Computed values

| Formula | Space group | System | Method | γ [mJ/(mol K²)] |
|---|---|---|---|---|
| TaTiW | #74 | - | PBEsol+DMFT | 8.865 |
| CoCu$_3$Ni | #44 | under 20 GPa | PBEsol+DMFT | 41.110 |
| VPd6In | P4/mmm | - | PBEsol+DMFT | 30.864 |
| V2WCr2 | R-3m | - | PBEsol+DMFT | 7.015 |